At the r²SCAN level, tetragonal F2H7Li3Sr3 [P4/mmm, no. 123] shows a unit-cell volume (Z = 1) of 165.0 Å³ and a volume per atom of 11.00 Å³.

At the MACE-MPA-0 (machine-learned potential) level, hexagonal AuCuRb2Te2 [P-6m2, no. 187] shows a unit-cell volume of 204.2 Å³ and a number of formula units Z of 1.

At the optB88-vdW level, monoclinic Al6CuRu2 [C2/m, no. 12] shows a unit-cell volume (18 atoms) of 257.0 Å³ and a volume per atom of 14.28 Å³.

According to r²SCAN, monoclinic HgS6Ta2 [C2/m, no. 12] has a unit-cell volume of 368.1 Å³ and a number of atoms in the cell of 18.

At the HSE level, orthorhombic AuRb3Sn4 [Pmmn, no. 59] shows a unit-cell volume of 646.5 Å³ and a number of atoms in the cell of 16.

According to PET-OMAD-S (machine-learned potential), TaSiC2 [P63mc] has a unit-cell volume (Z = 2) of 97.55 Å³.

According to r²SCAN, tetragonal Si3Zr5 [I4/mcm, no. 140] has a unit-cell volume (32 atoms) of 607.7 Å³.

At the GGA-PBEsol level, Ag2MnSnS4 [I-42m] shows a unit-cell volume (Z = 2) of 303.2 Å³.

According to PET-OMat-S (machine-learned potential), RbCrS2 [C2/c] (remark: doubtful: it relaxed to a cell whose proportions differ from the given one's by over 8%) has a unit-cell volume (Z = 4) of 438.7 Å³.

At the GGA-PBE level, hexagonal zinc telluride [P6_3mc, no. 186] shows a unit-cell volume of 490.2 Å³, a number of atoms in the cell of 16 and a volume per atom of 30.64 Å³.

According to HSE06+D3, rhombohedral F6TcV [R-3, no. 148] has a unit-cell volume (hexagonal axes) of 321.8 Å³ and a number of formula units Z of 3.

At the GGA-PBEsol level, monoclinic Hg3Pt3Sn2 [Pm, no. 6] shows a unit-cell volume (8 atoms) of 159.8 Å³.

According to MACE-MPA-0 (machine-learned potential), monoclinic Cd2Cs2SnTe4 [C2/m, no. 12] has a unit-cell volume (Z = 2) of 726.9 Å³.

At the SevenNet-0 (machine-learned potential) level, monoclinic Al5Cu3 [C2/m, no. 12] shows a unit-cell volume of 227.4 Å³ and a number of formula units Z of 2.

According to SevenNet-l3i5 (machine-learned potential), hcp scandium has a unit-cell volume (2 atoms) of 49.43 Å³.

According to r2SCAN+rVV10, MgNi5As4 [P-3m1] has a unit-cell volume (Z = 1) of 148.6 Å³.

According to r²SCAN, tetragonal CoGeSc [I4/mmm, no. 139] has a unit-cell volume (12 atoms) of 193.2 Å³.

According to r2SCAN+U+rVV10, monoclinic Br6FeMn [C2/c, no. 15] has a unit-cell volume of 885.4 Å³, a number of atoms in the cell of 32 and a volume per atom of 27.67 Å³.

At the r²SCAN level, trigonal Ba2IrPd [P-3m1, no. 164] shows a unit-cell volume (4 atoms) of 120.1 Å³.

According to CHGNet 0.3.0 (machine-learned potential), α-quartz silica has a unit-cell volume of 124.0 Å³ and a number of atoms in the cell of 9.

At the GGA-PBE level, hexagonal AgN4Sc2Ti [P-6m2, no. 187] shows a unit-cell volume (8 atoms) of 105.6 Å³.

According to r²SCAN, orthorhombic AlAuPr [Pnma, no. 62] has a unit-cell volume (Z = 4) of 271.1 Å³ and a volume per atom of 22.59 Å³.

According to GGA-PBEsol, orthorhombic Ba2O7Sb2 [Imma, no. 74] has a unit-cell volume (Z = 4) of 649.3 Å³ and a volume per atom of 14.76 Å³.

At the PET-OMAD-S+D3(BJ) (machine-learned potential) level, 3R-tungsten diselenide shows a unit-cell volume (hexagonal axes) of 169.2 Å³ and a number of formula units Z of 3.